Simulation summary

tetragonal CsNaS (P4/nmm) | r2SCAN+rVV10 | magnetic moment 0.00 μB/atom
orthorhombic PrIrPt (Imma) | r2SCAN+SOC | magnetic moment 0.74 μB/atom
triclinic Ag7CuF12 (P-1) | r2SCAN+U | magnetic moment 0.00 μB/atom
orthorhombic ErB2C (Pmma) | DFT (PBEsol) | magnetic moment 0.62 μB/atom
rhombohedral Sr2La2O5 (R-3m) | r2SCAN+rVV10 | magnetic moment 0.00 μB/atom
orthorhombic W2Mo4Co3Ru (Amm2) | r2SCAN+rVV10 | magnetic moment 0.47 μB/atom
monoclinic YAl3Se6 (P21/m) | r2SCAN+rVV10 | magnetic moment 0.00 μB/atom
monoclinic Li2CaNpF8 (C2) | r2SCAN+U | magnetic moment 0.25 μB/atom
tetragonal TiMoPt6 (P4/mmm) | hybrid DFT (HSE06) | magnetic moment 0.28 μB/atom
La3IrSi2 (Pnma) | DFT (r2SCAN) | magnetic moment 0.00 μB/atom
trigonal CrFe3Sb4 (P-3m1), (10-10) surface plane, 3.4 Å thin film | PBEsol+SOC | magnetic moment 1.36 μB/atom
Sr3Sc2Ge3O12 garnet | hybrid DFT (HSE06) | magnetic moment 0.00 μB/atom
orthorhombic CdI (Pnnm) | r2SCAN+rVV10 | magnetic moment 0.00 μB/atom
cubic Fe2MnPd (Fm-3m), at a pressure of 10 GPa | hybrid DFT (HSE06) | magnetic moment 2.56 μB/atom
rhombohedral Ni3Se8 (R-3) | DFT (r2SCAN) | magnetic moment 0.09 μB/atom
Ni6PdPt2 (P42/mnm) | DFT (r2SCAN) | magnetic moment 0.65 μB/atom
tetragonal FePd4Au3 (P4/mmm) | DFT (r2SCAN) | magnetic moment 0.50 μB/atom
FeSe (P4/nmm) | DFT (r2SCAN) | magnetic moment 0.00 μB/atom
V2CoIr2CuAl2 (P-4m2) | DFT (r2SCAN) | magnetic moment 0.29 μB/atom
hexagonal Ti2Ga (P63/mmc) | optB88-vdW | magnetic moment 0.00 μB/atom
tetragonal FeCuGa2 (P4/mmm), +1.2% strain applied along the [001] axis | DFT (PBEsol) | magnetic moment 0.40 μB/atom
layered LiNiO2, at a pressure of 2 GPa | DFT (r2SCAN) | magnetic moment 0.25 μB/atom
NiFeN (P4/mmm) | DFT (r2SCAN) | magnetic moment 0.96 μB/atom
monoclinic Ti3Fe2Pd2As4 (Pm) | DFT (r2SCAN) | magnetic moment 0.37 μB/atom
monoclinic Rb2ZnU2S6 (C2/m) | r2SCAN+rVV10 | magnetic moment 0.36 μB/atom
cubic VNi (Pm-3m) | hybrid DFT (HSE06) | magnetic moment 1.50 μB/atom
orthorhombic CsEu2F7 (Cmmm) | r2SCAN+rVV10 (remark: the magnetic order is undecided) | magnetic moment 0.00 μB/atom
triclinic BaSrGdNbO6 (P-1) | DFT (r2SCAN) | magnetic moment 0.70 μB/atom
orthorhombic FrCeCdTe3 (Cmcm) | r2SCAN+rVV10 | magnetic moment 0.00 μB/atom
LuBiO4 (P21/c) | HSE06+D3 | magnetic moment 0.00 μB/atom
W2Fe3Al2 (R3m) | DFT (r2SCAN) | magnetic moment 0.00 μB/atom
rhombohedral ScTiN2 (R-3m) | r2SCAN+rVV10 | magnetic moment 0.00 μB/atom